Computed values

Formula; Space group; System; Functional; Remark; Result
4H-SiC; P63mc; K on Si's site, site 2a at 0 0 0; HSE06; -; "ZPL (h⁺ capture at q = -1) 1.70 eV; reorganisation energy λ for hole capture by a centre of charge -1 0.21 eV; average vibrational quantum for hole capture by a center of charge -1 88 meV; lower-bound Huang-Rhys factor for capture of a hole by the defect with charge -1 2.4; classical NMP hole-capture barrier (initial charge state -1) 2.61 eV; emission peak energy for radiative hole capture in charge state -1 1.49 eV"
Ag2GeS3; #36; native germanium interstitial (Ge_i); r2SCAN with HSE06 band edges; further charges may be stable; "ZPL (h⁺ capture at q = 0) 0.95 eV; reorganisation energy λ for hole capture by a centre of charge 0 0.41 eV; average vibrational quantum for hole capture by a center of charge 0 22 meV; lower-bound Huang-Rhys factor for capture of a hole by the defect with charge 0 18.9; classical NMP hole-capture barrier (initial charge state 0) 0.18 eV; emission peak energy for radiative hole capture in charge state 0 0.54 eV"
Ba4AgAuO6; #63; silver on the barium site (Ag_Ba), crystallographic site 8e, x/a = 0.35, y/b = 0, z/c = 0; r2SCAN with HSE06 band edges; -; "ZPL (h⁺ capture at q = -3) 2.07 eV; reorganisation energy λ for hole capture by a centre of charge -3 0.78 eV; average vibrational quantum for hole capture by a center of charge -3 25 meV; lower-bound Huang-Rhys factor for capture of a hole by the defect with charge -3 31.3; emission peak energy for radiative hole capture in charge state -3 1.28 eV"
Mg3Al2Si3O12; #230; aluminum vacancy (V_Al); r2SCAN with HSE06 band edges; -; "zero-phonon transition energy for electron capture by the q = -2 defect 4.43 eV; E_rel (e⁻ capture at q = -2) 1.49 eV; average phonon energy ⟨ħω⟩ for electron trapping at a defect of charge -2 81 meV; lower bound on the Huang–Rhys factor S for electron capture in charge state -2 18.3; classical nonradiative multiphonon (NMP) barrier for electron capture in charge state -2 1.45 eV; PL peak position for radiative electron capture by the -2 charge state 2.94 eV"
Ag2Al2SeS3; #5; selenium on the aluminum site (Se_Al); r2SCAN with HSE06 band edges; -; "zero-phonon transition energy for electron capture by the q = 0 defect 1.52 eV; E_rel (e⁻ capture at q = 0) 0.43 eV; average phonon energy ⟨ħω⟩ for electron trapping at a defect of charge 0 28 meV; classical nonradiative multiphonon (NMP) barrier for electron capture in charge state 0 0.68 eV; PL peak position for radiative electron capture by the 0 charge state 1.09 eV; PL FWHM (300 K, electron capture, initial charge 0) 0.37 eV"
CsTmZnSe3; #63; hydrogen interstitial (H_i); r2SCAN+rVV10 with HSE06 band edges; -; "zero-phonon transition energy for electron capture by the q = 0 defect 1.81 eV; E_rel (e⁻ capture at q = 0) 1.38 eV"
Ba3ZnPtO6; R-3c; Ba vacancy; r2SCAN with HSE06 band edges; further charges may be stable; "zero-phonon transition energy for electron capture by the q = -1 defect 3.44 eV; E_rel (e⁻ capture at q = -1) 0.68 eV; average phonon energy ⟨ħω⟩ for electron trapping at a defect of charge -1 62 meV; lower bound on the Huang–Rhys factor S for electron capture in charge state -1 10.8; classical nonradiative multiphonon (NMP) barrier for electron capture in charge state -1 2.82 eV; PL peak position for radiative electron capture by the -1 charge state 2.76 eV"
Ag2ZnIn2S5; Cm; Yb on Ag's site, site 2a at 0 0 0; r2SCAN with HSE06 band edges; further charges may be stable; "zero-phonon transition energy for electron capture by the q = +2 defect 0.93 eV; E_rel (e⁻ capture at q = +2) 0.11 eV; PL peak position for radiative electron capture by the +2 charge state 0.82 eV; PL FWHM (300 K, electron capture, initial charge +2) 0.18 eV"
kyanite (Al2SiO5); -; aluminum vacancy (V_Al), 2i Wyckoff site with reduced coordinates (0.04, 0.32, 0.3); r2SCAN with HSE06 band edges; further charges may be stable; "zero-phonon transition energy for electron capture by the q = -2 defect 3.95 eV; E_rel (e⁻ capture at q = -2) 1.47 eV; average phonon energy ⟨ħω⟩ for electron trapping at a defect of charge -2 78 meV; lower bound on the Huang–Rhys factor S for electron capture in charge state -2 18.8; classical nonradiative multiphonon (NMP) barrier for electron capture in charge state -2 1.04 eV; PL peak position for radiative electron capture by the -2 charge state 2.48 eV"
MgBeSi2P4; #82; substitutional oxygen on the phosphorus site (O_P); r2SCAN with HSE06 band edges; -; "ZPL (h⁺ capture at q = 0) 1.22 eV; reorganisation energy λ for hole capture by a centre of charge 0 0.69 eV; average vibrational quantum for hole capture by a center of charge 0 25 meV; lower-bound Huang-Rhys factor for capture of a hole by the defect with charge 0 27.2; classical NMP hole-capture barrier (initial charge state 0) 0.10 eV; emission peak energy for radiative hole capture in charge state 0 0.53 eV"
HP-clinoenstatite MgSiO3; -; native oxygen interstitial (O_i); r2SCAN with HSE06 band edges; -; "zero-phonon transition energy for electron capture by the q = -1 defect 3.63 eV; E_rel (e⁻ capture at q = -1) 1.65 eV; PL peak position for radiative electron capture by the -1 charge state 1.98 eV; PL FWHM (300 K, electron capture, initial charge -1) 0.91 eV"
Bi3SbSe6; #11; bismuth vacancy (V_Bi), crystallographic site 2e, x/a = 0.42, y/b = 0.25, z/c = 0.85; r2SCAN+rVV10 with HSE06 band edges; -; "zero-phonon transition energy for electron capture by the q = +3 defect 0.72 eV; classical nonradiative multiphonon (NMP) barrier for electron capture in charge state +3 0.01 eV"
CsNb4Br11; #51; substitutional selenium on the bromine site (Se_Br), 4j site at (0.09, 0.5, 0.22); r2SCAN+rVV10 with HSE06 band edges; -; "ZPL (h⁺ capture at q = -1) 0.89 eV; reorganisation energy λ for hole capture by a centre of charge -1 0.28 eV; average vibrational quantum for hole capture by a center of charge -1 20 meV; lower-bound Huang-Rhys factor for capture of a hole by the defect with charge -1 14.0; classical NMP hole-capture barrier (initial charge state -1) 0.34 eV; emission peak energy for radiative hole capture in charge state -1 0.62 eV"
monoclinic CaGa2O4; -; gallium vacancy (V_Ga), crystallographic site 4e, x/a = 0.3, y/b = 0.1, z/c = 0.89; r2SCAN with HSE06 band edges; further charges may be stable; "ZPL (h⁺ capture at q = -3) 2.73 eV; reorganisation energy λ for hole capture by a centre of charge -3 1.05 eV; average vibrational quantum for hole capture by a center of charge -3 31 meV; lower-bound Huang-Rhys factor for capture of a hole by the defect with charge -3 34.1; classical NMP hole-capture barrier (initial charge state -3) 0.67 eV; emission peak energy for radiative hole capture in charge state -3 1.68 eV"
Cs3Tb2DyS6; #12; terbium vacancy (V_Tb); r2SCAN+rVV10 with HSE06 band edges; further charges may be stable; "zero-phonon transition energy for electron capture by the q = -2 defect 1.48 eV; E_rel (e⁻ capture at q = -2) 0.53 eV; average phonon energy ⟨ħω⟩ for electron trapping at a defect of charge -2 21 meV; lower bound on the Huang–Rhys factor S for electron capture in charge state -2 25.6; classical nonradiative multiphonon (NMP) barrier for electron capture in charge state -2 0.42 eV; PL peak position for radiative electron capture by the -2 charge state 0.95 eV"
BaZr(BO3)2; #148; substitutional nitrogen on the oxygen site (N_O); r2SCAN with HSE06 band edges; -; "zero-phonon transition energy for electron capture by the q = 0 defect 3.60 eV; E_rel (e⁻ capture at q = 0) 1.41 eV; average phonon energy ⟨ħω⟩ for electron trapping at a defect of charge 0 76 meV; lower bound on the Huang–Rhys factor S for electron capture in charge state 0 18.4; classical nonradiative multiphonon (NMP) barrier for electron capture in charge state 0 0.85 eV; PL peak position for radiative electron capture by the 0 charge state 2.19 eV"
wurtzite InP; -; indium vacancy (V_In); r2SCAN+rVV10 with HSE06 band edges; -; ZPL (h⁺ capture at q = -3) 0.78 eV
Ba2WO3F4; #9; substitutional nitrogen on the oxygen site (N_O), site at 0.37 0.06 0.79, multiplicity 4, Wyckoff letter a; r2SCAN with HSE06 band edges; further charges may be stable; "zero-phonon transition energy for electron capture by the q = 0 defect 3.09 eV; E_rel (e⁻ capture at q = 0) 1.33 eV; average phonon energy ⟨ħω⟩ for electron trapping at a defect of charge 0 55 meV; lower bound on the Huang–Rhys factor S for electron capture in charge state 0 24.4; PL peak position for radiative electron capture by the 0 charge state 1.75 eV"
KHfS2F; #11; native sulfur interstitial (S_i); r2SCAN with HSE06 band edges; -; "zero-phonon transition energy for electron capture by the q = +2 defect 2.05 eV; classical nonradiative multiphonon (NMP) barrier for electron capture in charge state +2 0.02 eV"
Ga3Al2P3S3; #25; substitutional magnesium on the aluminum site (Mg_Al); r2SCAN with HSE06 band edges; further charges may be stable; "zero-phonon transition energy for electron capture by the q = 0 defect 1.78 eV; E_rel (e⁻ capture at q = 0) 0.56 eV; average phonon energy ⟨ħω⟩ for electron trapping at a defect of charge 0 39 meV; lower bound on the Huang–Rhys factor S for electron capture in charge state 0 14.3; classical nonradiative multiphonon (NMP) barrier for electron capture in charge state 0 0.65 eV; PL peak position for radiative electron capture by the 0 charge state 1.21 eV"
CuAlTe2; #122; aluminum on the copper site (Al_Cu); r2SCAN+rVV10 with HSE06 band edges; further charges may be stable; "ZPL (h⁺ capture at q = +1) 1.40 eV; reorganisation energy λ for hole capture by a centre of charge +1 1.21 eV"
BaTi2F10; C2/c; Ga on Ti's site; r2SCAN with HSE06 band edges; further charges may be stable; "zero-phonon transition energy for electron capture by the q = 0 defect 4.05 eV; E_rel (e⁻ capture at q = 0) 2.57 eV; average phonon energy ⟨ħω⟩ for electron trapping at a defect of charge 0 43 meV; lower bound on the Huang–Rhys factor S for electron capture in charge state 0 59.5; classical nonradiative multiphonon (NMP) barrier for electron capture in charge state 0 0.21 eV; PL peak position for radiative electron capture by the 0 charge state 1.48 eV"
Mg3WN4; #31; tungsten on the magnesium site (W_Mg), crystallographic site 4b, atomic coordinates (0.25, 0.33, 0.5); r2SCAN with HSE06 band edges; -; "zero-phonon transition energy for electron capture by the q = +2 defect 2.62 eV; E_rel (e⁻ capture at q = +2) 0.72 eV; average phonon energy ⟨ħω⟩ for electron trapping at a defect of charge +2 55 meV; lower bound on the Huang–Rhys factor S for electron capture in charge state +2 13.0; classical nonradiative multiphonon (NMP) barrier for electron capture in charge state +2 1.26 eV; PL peak position for radiative electron capture by the +2 charge state 1.90 eV"
Sr5V3O12F; P63/m; F vacancy; r2SCAN with HSE06 band edges; further charges may be stable; "ZPL (h⁺ capture at q = 0) 4.69 eV; reorganisation energy λ for hole capture by a centre of charge 0 0.52 eV; average vibrational quantum for hole capture by a center of charge 0 83 meV; lower-bound Huang-Rhys factor for capture of a hole by the defect with charge 0 6.2; classical NMP hole-capture barrier (initial charge state 0) 8.45 eV; emission peak energy for radiative hole capture in charge state 0 4.18 eV"
α-V2O5; Pmmn; C on O's site, site 2a at 0.25 0.25 1.01; r2SCAN+rVV10 with HSE06 band edges; further charges may be stable; "ZPL (h⁺ capture at q = +3) 1.68 eV; reorganisation energy λ for hole capture by a centre of charge +3 0.63 eV; average vibrational quantum for hole capture by a center of charge +3 93 meV; lower-bound Huang-Rhys factor for capture of a hole by the defect with charge +3 6.8; emission peak energy for radiative hole capture in charge state +3 1.04 eV"
2H-WSe2; -; substitutional aluminum on the tungsten site (Al_W); DD-RSH-CAM; further charges may be stable; "zero-phonon transition energy for electron capture by the q = 0 defect 0.95 eV; E_rel (e⁻ capture at q = 0) 0.06 eV; PL peak position for radiative electron capture by the 0 charge state 0.89 eV; PL FWHM (300 K, electron capture, initial charge 0) 0.13 eV"
HoCuS2; Pnma; Zr on Ho's site; r2SCAN with HSE06 band edges; further charges may be stable; "ZPL (h⁺ capture at q = 0) 1.79 eV; reorganisation energy λ for hole capture by a centre of charge 0 0.25 eV; average vibrational quantum for hole capture by a center of charge 0 31 meV; lower-bound Huang-Rhys factor for capture of a hole by the defect with charge 0 8.0; classical NMP hole-capture barrier (initial charge state 0) 2.38 eV; emission peak energy for radiative hole capture in charge state 0 1.54 eV"
Ba2BiInS5; #36; substitutional cobalt on the indium site (Co_In); r2SCAN+rVV10 with HSE06 band edges; further charges may be stable; "zero-phonon transition energy for electron capture by the q = 0 defect 1.50 eV; average phonon energy ⟨ħω⟩ for electron trapping at a defect of charge 0 31 meV"
YPSe3S; P-1; F on Se's site, site 2i at 0.08 0.04 0.73; r2SCAN+rVV10 with HSE06 band edges; -; ZPL (h⁺ capture at q = -1) 1.20 eV
Ba2Hf3O8; #12; substitutional chlorine on the oxygen site (Cl_O), 4i Wyckoff site with reduced coordinates (0.4, 0, 0.53); r2SCAN with HSE06 band edges; further charges may be stable; "ZPL (h⁺ capture at q = 0) 4.90 eV; reorganisation energy λ for hole capture by a centre of charge 0 1.26 eV; average vibrational quantum for hole capture by a center of charge 0 56 meV; lower-bound Huang-Rhys factor for capture of a hole by the defect with charge 0 22.7; classical NMP hole-capture barrier (initial charge state 0) 2.63 eV; emission peak energy for radiative hole capture in charge state 0 3.64 eV"
K6Na3GaSb4; #194; sodium vacancy (V_Na); r2SCAN+rVV10 with HSE06 band edges; further charges may be stable; "zero-phonon transition energy for electron capture by the q = 0 defect 0.91 eV; E_rel (e⁻ capture at q = 0) 0.45 eV; average phonon energy ⟨ħω⟩ for electron trapping at a defect of charge 0 15 meV; lower bound on the Huang–Rhys factor S for electron capture in charge state 0 30.3; classical nonradiative multiphonon (NMP) barrier for electron capture in charge state 0 0.12 eV; PL peak position for radiative electron capture by the 0 charge state 0.46 eV"
C6H5K2NaO7; #2; substitutional sulfur on the oxygen site (S_O), 2i Wyckoff site with reduced coordinates (0.41, 0.09, 0.2); r2SCAN+rVV10 with HSE06 band edges; further charges may be stable; "zero-phonon transition energy for electron capture by the q = +1 defect 5.20 eV; E_rel (e⁻ capture at q = +1) 1.08 eV; average phonon energy ⟨ħω⟩ for electron trapping at a defect of charge +1 103 meV; classical nonradiative multiphonon (NMP) barrier for electron capture in charge state +1 3.92 eV; PL peak position for radiative electron capture by the +1 charge state 4.12 eV; PL FWHM (300 K, electron capture, initial charge +1) 0.80 eV"